DFT-r2SCAN predicts that SrGaF6 (R-3m) has a Ga–F nearest-neighbor distance of 1.88 Å and a Sr–F nearest-neighbor distance of 2.58 Å.
DFT-r2SCAN gives RaGa(BO3)F2 (No. 176) a B–O nearest-neighbor distance of 1.37 Å, a Ga–O nearest-neighbor distance of 1.86 Å, a Ga–F nearest-neighbor distance of 1.96 Å and a Ra–F nearest-neighbor distance of 2.90 Å.
DFT-r2SCAN predicts that Y2MgHfO6 (No. 146) has a Hf–O nearest-neighbor distance of 2.04 Å, a Mg–O nearest-neighbor distance of 2.08 Å and an Y–O nearest-neighbor distance of 2.22 Å.
DFT-r2SCAN gives CuSeF (No. 10) a Cu–F nearest-neighbor distance of 2.01 Å and a distance between nearest selenium atoms of 2.28 Å.
r²SCAN+rVV10 gives CuSb2F12 (P-1) a Sb–F nearest-neighbor distance of 1.85 Å and a Cu–F nearest-neighbor distance of 1.91 Å.
r²SCAN+U gives MnIn2GaO6 (No. 1) a Ga–O nearest-neighbor distance of 1.89 Å, a Mn–O nearest-neighbor distance of 1.91 Å and an In–O nearest-neighbor distance of 2.09 Å.
DFT-r2SCAN gives GdRu3B2 (No. 191) a Ru–B nearest-neighbor distance of 2.19 Å and a distance between nearest gadolinium atoms of 3.02 Å.
DFT-r2SCAN gives Pt8GaAl2 (Immm) a Pt–Ga nearest-neighbor distance of 2.56 Å and a Pt–Al nearest-neighbor distance of 2.57 Å.